With r2SCAN, we obtain for MnN (space group P-62m) a lowest zone-centre optic mode frequency (negative when imaginary) of 78.52 cm⁻¹.

With MACE-MPA-0 (machine-learned potential), we obtain for ZrAuGe<sub>2</sub> (space group P4/nmm) a lowest zone-centre optic mode frequency (negative when imaginary) of 19.93 cm⁻¹.

With r2SCAN, we obtain for Mg3V2O8 (space group Cmce) (+3.6% uniaxial strain along [001]) a lowest zone-centre optic mode frequency (negative when imaginary) of 140.7 cm⁻¹, an ε<sub>∞</sub> (isotropic average) of 3.548 and a directionally averaged long-wavelength refractive index of 1.884.

Calculations on VTe<sub>2</sub> (space group P-3m1) with r2SCAN+D3(BJ) yield a lowest zone-centre optic mode frequency (negative when imaginary) of 104.2 cm⁻¹.

With r2SCAN, we obtain for cubic Cs<sub>2</sub>HfBr<sub>6</sub> (input structure in space group I4/m) a lowest zone-centre optic mode frequency (negative when imaginary) of 31.61 cm⁻¹, an ε<sub>∞</sub> (isotropic average) of 3.140, a directionally averaged long-wavelength refractive index of 1.772 and an optical anisotropy Δn (n<sub>e</sub> − n<sub>o</sub>) of 0.000.

With r2SCAN, we obtain for Ru<sub>2</sub>FePd<sub>5</sub> (space group I4/mmm) (remark: not the ground state; doubtful) a lowest zone-centre optic mode frequency (negative when imaginary) of 97.00 cm⁻¹.

With PBEsol, we obtain for ScWN<sub>3</sub> (space group Ama2) (keeping the YWN<sub>3</sub> lattice) a lowest zone-centre optic mode frequency (negative when imaginary) of -112.1 cm⁻¹.

With r2SCAN, we obtain for KInO2 (space group P-3m1) a lowest zone-centre optic mode frequency (negative when imaginary) of 80.13 cm⁻¹, a directionally averaged lattice thermal conductivity κ<sub>L</sub> at 300 K of 11.43 W/m-K, an in-plane (⊥ c) lattice thermal conductivity at 300 K of 13.48 W/m-K, a c-axis κ<sub>lat</sub> at 300 K of 7.325 W/m-K and an average κ<sub>L</sub> at 300 K (isotopically pure) of 11.49 W/m-K.

Calculations on CdZn<sub>2</sub>SeTe<sub>2</sub> (space group P3m1) with PET-MAD-S 1.6 (machine-learned potential) yield a lowest zone-centre optic mode frequency (negative when imaginary) of 31.16 cm⁻¹, a directionally averaged lattice thermal conductivity κ<sub>L</sub> at 300 K of 4.430 W/m-K, an in-plane (⊥ c) lattice thermal conductivity at 300 K of 4.970 W/m-K, a c-axis κ<sub>lat</sub> at 300 K of 3.351 W/m-K and an average κ<sub>L</sub> at 300 K (isotopically pure) of 4.524 W/m-K.

Calculations on Hf2SSe2Te (space group P3m1) with HSE06+D3(BJ) yield a lowest zone-centre optic mode frequency (negative when imaginary) of 27.50 cm⁻¹.

With HSE06, we obtain for BaSr<sub>2</sub>O<sub>3</sub> (space group Immm) a lowest zone-centre optic mode frequency (negative when imaginary) of 78.86 cm⁻¹.

Calculations on Sn2GeSi (space group P-6m2) with r2SCAN yield a lowest zone-centre optic mode frequency (negative when imaginary) of 38.49 cm⁻¹.